Compound, Symmetry, Theory, Remark, Result
Al₄BaSe₇, #7, r²SCAN, -, cell volume 643.4 Å³; number of formula units Z 2
BiGaO₆Te, #149, SCAN+rVV10, -, unit-cell volume 114.7 Å³; number of atoms in the cell 9
O₈Ti₃W, #10, GGA-PBEsol, -, cell volume V (12 atoms) 126.8 Å³
AlMgN₃Sr₂, #2, r²SCAN, -, unit cell volume (Z = 2) 211.3 Å³
CuInSnSe4, I-4, r²SCAN, -, unit cell volume 379.0 Å³; number of formula units Z 2
C₆Nb₃Ta₂W, #12, PET-OMAD-S (machine-learned potential), -, unit cell volume 261.0 Å³; number of formula units Z 2
K2NiF4-type barium orthostannate, -, GGA-PBEsol, -, cell volume V (14 atoms) 227.0 Å³
AgHfNZr₂, #123, r²SCAN, -, volume of the conventional unit cell (5 atoms) 87.90 Å³; volume per atom 17.58 Å³
CdIn2S4, Fd-3m, r²SCAN, -, cell volume 1303 Å³; number of atoms in the cell 56; volume per atom 23.27 Å³
Al₂GaInN₃P, #6, r²SCAN, -, unit cell volume (Z = 1) 111.1 Å³; volume per atom 13.88 Å³
FeS₆Sc₅, #162, r²SCAN, not the ground state, volume of the unit cell 210.7 Å³; number of atoms in the cell 12
AlAs₃Ga₂, #156, GGA-PBE, -, unit cell volume 143.1 Å³; number of atoms in the cell 6; volume per atom 23.85 Å³
CdFeO₂, #47, GGA-PBE, -, volume of the conventional unit cell (Z = 1) 48.32 Å³
CF₂Th₂, #166, r2SCAN+rVV10, -, "unit cell volume (hexagonal axes, Z = 3) 260.9 Å³; volume per atom 17.39 Å³"
η-AuSn₄, #68, HSEsol, -, unit-cell volume 491.8 Å³; number of atoms in the cell 20
AlAs₄Ga₂In, #25, HSE, -, unit-cell volume (8 atoms) 193.9 Å³